First-principles data

We ran r2SCAN+rVV10 on GaSiSe [R-3m] and found that its unit-cell volume (hexagonal axes) is 416.9 Å³ and its number of atoms in the cell is 18.
When CuAg₂F₄ [Cmmm] is calculated with r2SCAN+U, the unit-cell volume (14 atoms) is 224.3 Å³.
We ran GFN1-xTB (tight binding) on Ga₅P₂As₂Sb [R3m] and found that its unit-cell volume (hexagonal axes) is 728.7 Å³ and its number of formula units Z is 3.
We ran DFT (r2SCAN) on rock-salt yttrium monoxide and found that its unit-cell volume (Z = 4) is 110.3 Å³.
We ran rev-vdW-DF2 on gallium germanium telluride (GaGeTe) [R3̄m] and found that its unit-cell volume (hexagonal axes) is 509.2 Å³ and its number of formula units Z is 6.
When V6Al2C [Immm] is calculated with PET-OMat-S (machine-learned potential) (remark: doubtful), the unit-cell volume is 235.6 Å³, the number of atoms in the cell is 18 and the volume per atom is 13.09 Å³.
When ilmenite-type silver antimonate is calculated with DFT (LDA) (remark: doubtful: it relaxed to a cell whose proportions differ from the given one's by over 8%), the unit-cell volume (hexagonal axes) is 395.2 Å³ and the number of atoms in the cell is 30.
We ran LC-ωPBE on IGZO (InGaZnO₄) [R3m] and found that its unit-cell volume (hexagonal axes, Z = 3) is 240.2 Å³.